Simulation summary

At the r2SCAN meta-GGA level, Ca4Ru4BC3 (space group I4mm) shows a bulk modulus of 60 GPa.
According to r2SCAN+U and HSE06, CrSnMoO$_6$ (space group P4$_2$nm) has a largest longitudinal e of 0.22 C/m², a largest longitudinal d of 0.7 pC/N, a largest shear d of 1.7 pC/N, a size of hydrostatic d of 0.0 pC/N, a largest longitudinal g of 5.3 mV m/N and a largest thickness coupling k2 of 0.1 %.
According to r2SCAN meta-GGA, the (10$\bar{1}$) facet of TiVPd$_2$Si$_2$ (space group P2$_1$/m) has a surface energy of 2.14 J/m2.
According to r2SCAN+D3(BJ)-ATM, Rb$_2$HfCl$_4$Br$_2$ (space group I4/m) (remark: without LO-TO splitting) has a top optical phonon of 317 cm-1.
At the revPBE level, aragonite (CaCO$_3$) shows an energy of formation of -2.12 eV/atom. In the lab, it shows a formation enthalpy of -1207.1 kJ/mol (aragonite).
According to r2SCAN shifted to the HSE06 gap, NaAg(NO$_2$)$_2$ (space group Fdd2) has a refractive index at 589 nm (along a) of 1.55, a refractive index at 589 nm (along b) of 2.00 and a refractive index at 589 nm (along c) of 1.70.
At the r2SCAN meta-GGA level, La$_3$Y$_2$Sn$_3$ (space group P6$_3$/mcm) shows an elastic constant (C11) of 107 GPa, an elastic constant (C12) of 39.2 GPa, an elastic constant (C13) of 20.0 GPa, an elastic constant (C33) of 95.0 GPa and an elastic constant (C44) of 27.8 GPa.
At the the study of a defect (r2SCAN+rVV10, against HSE06's band edges) level, P on Te's site in wurtzite CdTe (space group P63mc) shows a defect's formation energy in mid-gap, under the growth that favours it of 0.48 eV.
At the r2SCAN+U level, Tl$_3$VF$_6$ (space group R$\bar{3}$m) shows a mean electron mass of 20.00 m_e.
According to r2SCAN meta-GGA, SrMnAsF (space group P4/nmm) (at 600 K) has a lattice thermal conductivity within one 100 nm grain (a) of 2.9 W/(m K), a lattice thermal conductivity within one 100 nm grain (b) of 2.9 W/(m K) and a lattice thermal conductivity within one 100 nm grain (c) of 1.4 W/(m K).
At the r2SCAN+rVV10 level, TbYNBr3 (space group C2/m) shows a volume of 25.5 Å³/atom.
According to r2SCAN meta-GGA, PrSbO$_4$ (space group P2$_1$/c) (at 300 K) has a cubic forces at classical thermal displacements percent of harmonic of 14, a four phonon percent of heat carrying phonons scattering of 12 and a tunnelling percent of conductivity of 11.
According to r2SCAN meta-GGA, the 151Eu Mössbauer spectrum of Na3Eu(CO3)3 (space group Ama2) has an isomer shift against EuF3 (Eu) of -0.3 mm/s.
According to r2SCAN meta-GGA, MgZrGe (space group Pnma) has a unscreened plasma energy of free electrons of 2.59 eV, a least unscreened plasma energy over polarisations of 2.29 eV, a lowest plasmon of 15.99 eV, a sunlight absorbed by an opaque piece of 48 %, a daylight through a 10 nm film of 26 % and a width of hyperbolic range of 0.00 eV.
According to PBE0, the Y-O pair (Y$_\text{Al}$–O$_\text{N}$) in wurtzite AlN (space group P6$_3$mc) has a binding energy (positive if they attract) (O_N(+1) + Y_Al(0) → O_N–Y_Al(+1)) of 0.56 eV and a binding energy (positive if they attract) (O_N(-1) + Y_Al(0) → O_N–Y_Al(-1)) of 0.83 eV.
According to DFT (PBEsol), substitutional S on the Te site (S$_\text{Te}$) in ordered ScTe$_{0.5}$Se$_{0.5}$ (space group P6$_3$/mmc) (1 in 8) has a substitution energy of -0.91 eV.
According to r2SCAN meta-GGA, CeRuIn5 (space group P4/mmm) has a states at the Fermi level per eV per atom of its element (Ce 5d) of 0.44, a states at the Fermi level per eV per atom of its element (Ce 4f) of 0.69, a states at the Fermi level per eV per atom of its element (Ru 4d) of 0.80, a states at the Fermi level per eV per atom of its element (In 5s) of 0.030 and a states at the Fermi level per eV per atom of its element (In 5p) of 0.24.
According to HSE06 hybrid DFT, GaBP$_2$ (space group P3m1) has a calculated band gap of 0.84 eV.
At the r2SCAN+rVV10 level, ordered Sn$_{0.5}$Ge$_{0.5}$S (space group Pmc2$_1$) shows a mean on site force constant (Sn) of 82 N/m, a mean on site force constant (Ge) of 99 N/m and a mean on site force constant (S) of 95 N/m.
According to r2SCAN meta-GGA, Co2N (space group Cmmm) has an energy of formation of 0.20 eV/atom.
At the r2SCAN+rVV10 level, (H$_2$S)$_2$(As$_4$S$_4$) (space group P$\bar{1}$) shows a volume of 21.0 Å³/atom.
At the r2SCAN and r2SCAN+rVV10 level, Rb$_3$OI (space group P6$_3$/mmc) shows an electronic permittivity of 3.04, an ionic permittivity of 5.36, a refractive index of 1.74, a birefringence of 0.015, a reflectance below the gap of 0.074 and an electronic polarisability of 16.5 Å³ per formula unit.
According to r2SCAN+U+rVV10, CsLiCoBr$_4$ (space group P2$_1$/m) has an energy of formation of -1.36 eV/atom.
According to r2SCAN meta-GGA, Pt3PbSn5 (space group P4/nmm) has a bulk modulus of 99 GPa.
At the HSE06 hybrid DFT level, the Ga-Ca pair (Ga$_\text{Al}$–Ca$_\text{Al}$) in α-Al$_2$O$_3$ (space group R$\bar{3}$c) (remark: some electrons of Ca_Al–Ga_Al(-3) may be the host's own) shows a metastable transition level above valence band (-2/-3) of 7.43 eV and a metastable transition level below conduction band (-2/-3) of 0.67 eV.
According to DFT (PBEsol), MgSc$_3$O (space group Cmcm) has a volume of 17.9 Å³/atom.
According to HSE06+BSE, Li$_2$O (space group Fm$\bar{3}$m) has a binding energy of the lowest direct exciton of 0.974 eV, an energy of the lowest bright exciton of 6.199 eV and a refractive index at 589 nm with excitons of 1.824. In the lab, it shows a refractive index of 1.644 (at 589.3 nm, 293 K).
At the r2SCAN + spin-orbit coupling level, AlSiP (space group R3m) shows a undoped Seebeck coefficient (a, 900 K) of -290 μV/K and a undoped Seebeck coefficient (c, 900 K) of -192 μV/K.
According to HSE06 hybrid DFT, the (100) facet of Ba$_2$La$_2$Se$_5$ (space group Cmce) (outermost layer Ba, subsurface 2 Se, from the bulk band edges) has a surface ionization energy of 3.15 eV.
According to HSE06 hybrid DFT, SrAg$_2$PbCl$_6$ (space group R$\bar{3}$) has a calculated least direct gap of 4.80 eV, a calculated band gap with spin-orbit coupling of 3.97 eV and a calculated least direct gap with spin-orbit coupling of 4.02 eV.
According to HSEsol, a film, in (110) orientation, of RhCu$_4$Al$_5$ (about 9 Å thick ({310} on the underlying cubic axes), with Ag for the outermost Cu) has a work function of 4.16 eV.
According to HSE06 hybrid DFT, In$_5$GaF$_8$ (space group I$\bar{4}$) has an electronic permittivity of 4.09, a refractive index of 2.02, a birefringence of 0.007, a reflectance below the gap of 0.115 and an electronic polarisability of 33.8 Å³ per formula unit.